## Sr2AuN in No. 11
PET-OMat-S (machine-learned potential) results
heat of formation: -0.67 eV atom⁻¹